CdHgMg2Se4 (I-42m) by DFT-HSE06 -> conventional cell volume (16 atoms) 443.5 Å³
beta-Ge3N4 (P63/m) by PET-MAD-S 1.6+D3(BJ) (machine-learned potential) -> conventional cell volume (Z = 2) 171.1 Å³
As16Bi31MoS32 (Pm) by r2SCAN+rVV10 -> conventional cell volume (80 atoms) 2046 Å³
Al7FMnNb8O31 (P1) by DFT-r2SCAN -> cell volume 576.0 Å³, number of formula units Z 1, volume per atom 12.00 Å³